Compound  Space group  System  Theory  Remark  Result
Ag$_{3}$VTe$_{4}$  P-43m  interstitial H atom (H$_\text{i}$)  r2SCAN, against HSE06's band edges  -  defect's donor level, below the conduction-band bottom 1.26 eV; defect's acceptor level, above the valence-band top 1.01 eV; defect's deepest level, from the nearer band edge 0.26 eV; formation energy of interstitial H⁺ at the valence-band top 1.46 eV
LaBiO$_{3}$  R3c  substitutional Fe on the Bi site (Fe$_\text{Bi}$)  r2SCAN, against HSE06's band edges  -  defect's donor level, below the conduction-band bottom 3.18 eV; defect's acceptor level, above the valence-band top 2.52 eV; defect's deepest level, from the nearer band edge 1.87 eV
MgHg$_{2}$Cd$_{2}$Te$_{5}$  I-4m2  interstitial Li atom (Li$_\text{i}$)  a hydrogen-like model (on r2SCAN+rVV10's band mass)  a hydrogen-like estimate  defect's donor level, below the conduction-band bottom 0.01 eV; defect's deepest level, from the nearer band edge 0.01 eV
Ca$_{3}$Al$_{2}$O$_{6}$  I4/mmm  substitutional N on the O site (N$_\text{O}$)  r2SCAN, against HSE06's band edges  -  defect's donor level, below the conduction-band bottom 3.80 eV; depth of N's deepest level 2.06 eV; defect's acceptor level, above the valence-band top 2.06 eV
NbSe$_{2}$Cl$_{2}$  P-1  substitutional Ru on the Se site (Ru$_\text{Se}$)  r2SCAN+rVV10, against HSE06's band edges  -  defect's donor level, below the conduction-band bottom 1.20 eV; defect's acceptor level, above the valence-band top 0.91 eV; defect's deepest level, from the nearer band edge 0.91 eV
Sc2In4O9  P-3c1  interstitial N  r2SCAN, against HSE06's band edges  -  defect's donor level, below the conduction-band bottom 1.98 eV; defect's acceptor level, above the valence-band top 2.71 eV; defect's deepest level, from the nearer band edge 1.98 eV
Sn$_{2}$GeSi  I-42d  interstitial Mg atom (Mg$_\text{i}$)  a hydrogen-like model (on r2SCAN's band mass)  a hydrogen-like estimate  defect's donor level, below the conduction-band bottom 0.00 eV; defect's deepest level, from the nearer band edge 0.01 eV
Bi4SiSe7  P-3m1  interstitial Li  a hydrogen-like model (on r2SCAN+rVV10's band mass)  a hydrogen-like estimate  defect's donor level, below the conduction-band bottom 0.00 eV; defect's deepest level, from the nearer band edge 0.00 eV
chalcopyrite LiInS$_{2}$  -  substitutional Cd on the In site (Cd$_\text{In}$)  r2SCAN+rVV10, against HSE06's band edges  -  defect's donor level, below the conduction-band bottom 2.53 eV; dopant acceptor level above the valence-band top 0.77 eV; defect's deepest level, from the nearer band edge 0.77 eV
YAl7N8  Cm  Mn on Al's site  r2SCAN, against HSE06's band edges  -  defect's donor level, below the conduction-band bottom 3.10 eV; defect's acceptor level, above the valence-band top 2.29 eV; defect's deepest level, from the nearer band edge 2.24 eV; peak of the defect's emission 1.61 eV; defect's classical barrier to capture 0.94 eV
Zn$_{4}$SeS$_{3}$  R3m  interstitial F atom (F$_\text{i}$)  r2SCAN, against HSE06's band edges  -  defect's donor level, below the conduction-band bottom 2.49 eV; defect's acceptor level, above the valence-band top 0.23 eV; defect's deepest level, from the nearer band edge 0.23 eV
Sr4Bi2O  I4mm  La on Sr's site  a hydrogen-like model (on r2SCAN+rVV10's band mass)  a hydrogen-like estimate  defect's donor level, below the conduction-band bottom 0.01 eV; defect's deepest level, from the nearer band edge 0.01 eV
Mg$_{2}$TeSe  R3m  substitutional Cu on the Mg site (Cu$_\text{Mg}$)  r2SCAN+rVV10, against HSE06's band edges  -  defect's donor level, below the conduction-band bottom 2.50 eV; defect's acceptor level, above the valence-band top 1.12 eV; defect's deepest level, from the nearer band edge 1.12 eV
Ag$_{2}$Ga$_{2}$SeS$_{3}$  C2  substitutional Hg on the Ga site (Hg$_\text{Ga}$)  r2SCAN, against HSE06's band edges  -  defect's donor level, below the conduction-band bottom 1.81 eV; defect's acceptor level, above the valence-band top 0.22 eV; defect's deepest level, from the nearer band edge 0.22 eV; peak of the defect's emission 1.74 eV; defect's classical barrier to capture 7.06 eV
MgCdS$_{2}$  Pna2$_{1}$  substitutional P on the S site (P$_\text{S}$)  r2SCAN+rVV10, against HSE06's band edges  -  defect's donor level, below the conduction-band bottom 2.47 eV; defect's acceptor level, above the valence-band top 1.46 eV; peak energy of the acceptor's emission 1.45 eV; defect's classical barrier to capture 1.16 eV
Cu$_{2}$BeSiTe$_{4}$  Pmn2$_{1}$  interstitial H atom (H$_\text{i}$)  r2SCAN, against HSE06's band edges  -  defect's donor level, below the conduction-band bottom 0.79 eV; defect's acceptor level, above the valence-band top 0.09 eV; defect's deepest level, from the nearer band edge 0.09 eV; formation energy of interstitial H⁺ at the valence-band top 1.76 eV
Sr3Ga3SbSi2O14  P321  interstitial P  r2SCAN, against HSE06's band edges  -  defect's donor level, below the conduction-band bottom 1.96 eV; defect's acceptor level, above the valence-band top 3.55 eV; defect's deepest level, from the nearer band edge 2.24 eV
BaBi$_{2}$O$_{4}$  C2/m  O self-interstitial (O$_\text{i}$)  r2SCAN+rVV10, against HSE06's band edges  -  defect's donor level, below the conduction-band bottom 2.77 eV; defect's acceptor level, above the valence-band top 1.80 eV; defect's deepest level, from the nearer band edge 1.80 eV
Ca3MgO4  Cmmm  interstitial S  r2SCAN, against HSE06's band edges  -  defect's donor level, below the conduction-band bottom 3.99 eV; defect's acceptor level, above the valence-band top 4.29 eV; defect's deepest level, from the nearer band edge 1.62 eV